First-principles data

| Crystal | Symmetry | Theory | Result |
|---|---|---|---|
| TaSiGe2 | No. 115 | PET-OMat-S (machine-learned potential) | cell volume 93.40 Å³; number of atoms in the cell 4; volume per atom 23.35 Å³ |
| Hg2Cd2SeTe3 | No. 42 | PET-OMAD-S (machine-learned potential) | unit cell volume 1052 Å³; number of formula units Z 4 |